Calculated properties

* FeCoP in Pnma: r²SCAN cell volume (12 atoms) 129.0 Å³
* Ba2Pd3Bi3 in Immm: r²SCAN cell volume (32 atoms) 921.7 Å³
* PbCd3SeTe3 in Pmm2: HSE cell volume (Z = 1) 292.2 Å³, volume per atom 36.53 Å³
* tetrataenite (NiFe): GGA-PBE cell volume (2 atoms) 22.75 Å³
* Y7LuC3N in R3m: HSE cell volume (hexagonal axes, 36 atoms) 796.6 Å³
* magnesium zirconium trioxide in Pnma: GGA-PBEsol cell volume 227.6 Å³, number of atoms in the cell 20
* TiCu in P4/mmm: GGA-PBE cell volume (2 atoms) 29.38 Å³, volume per atom 14.69 Å³
* ZrAuCd4 in P6/mmm: GGA-PBEsol cell volume (6 atoms) 118.5 Å³
* BaP in C2/m: vdW-DF2 cell volume 268.5 Å³, number of atoms in the cell 8
* CuAl in Pm-3m: r²SCAN cell volume 25.84 Å³, number of atoms in the cell 2
* ordered HfS0.5Se1.25Te0.25 in P3m1: r2SCAN+D3(BJ) cell volume 300.4 Å³, number of atoms in the cell 12
* rock salt scandium(III) nitride: CHGNet 0.3.0 (machine-learned potential) cell volume 92.52 Å³, number of formula units Z 4, volume per atom 11.56 Å³
* erbium disilicide in P6/mmm: RPBE cell volume 57.69 Å³, number of formula units Z 1, volume per atom 19.23 Å³
* MoAl3 in I4/mmm: PET-MAD-S 1.6 (machine-learned potential) cell volume 118.2 Å³, number of formula units Z 2
* KCuS in P-6m2: r²SCAN cell volume (Z = 1) 64.57 Å³
* HgCuTa2O6 in R32: GGA-PBE cell volume (hexagonal axes, 30 atoms) 368.5 Å³
* CSi3 in P2/m: optB88-vdW cell volume (8 atoms) 122.4 Å³
* delafossite AgRhO2: SevenNet-l3i5 (machine-learned potential) cell volume (hexagonal axes) 160.4 Å³, number of formula units Z 3
* wurtzite AlN in P63mc: GGA-PBEsol cell volume (Z = 2) 41.92 Å³
* Co in Fm-3m: LAK cell volume 46.24 Å³, number of atoms in the cell 4
* TiNb2Al2 in P4/mbm: MACE-MPA-0 (machine-learned potential) cell volume (Z = 2) 170.9 Å³
* Pt2AgIn in P4/mmm: MS1 cell volume 65.17 Å³, number of atoms in the cell 4, volume per atom 16.29 Å³
* Li2CoGe2O6 in Fdd2: PBE+U cell volume (88 atoms) 1116 Å³, volume per atom 12.68 Å³
* black orthorhombic caesium lead triiodide: BLYP cell volume (Z = 4) 1091 Å³, volume per atom 54.55 Å³
* Ba3MgZn in Cmcm: r²SCAN cell volume 869.6 Å³, number of formula units Z 4
* Hf4Al2S in P-1: PET-OMAD-S (machine-learned potential) (remark: doubtful: it relaxed to a cell whose proportions differ from the given one's by over 8%) cell volume (Z = 1) 131.8 Å³
* VMoN2 in R-3m: GGA-PBE (remark: doubtful) cell volume (hexagonal axes) 113.2 Å³, number of atoms in the cell 12
* Sc2SbSe in Pmmn: r²SCAN cell volume (Z = 2) 187.0 Å³, volume per atom 23.38 Å³
* TlScSe2 in R-3m: rev-vdW-DF2 cell volume (hexagonal axes) 312.8 Å³, number of atoms in the cell 12, volume per atom 26.07 Å³
* CuGe in P213: r²SCAN cell volume (Z = 4) 118.2 Å³, volume per atom 14.78 Å³
* HfPd4Al5 in P4/mmm: r²SCAN cell volume 150.6 Å³, number of formula units Z 1
* hafnium silicon telluride in P4/nmm: PBE+D3(BJ) cell volume (Z = 2) 125.4 Å³, volume per atom 20.90 Å³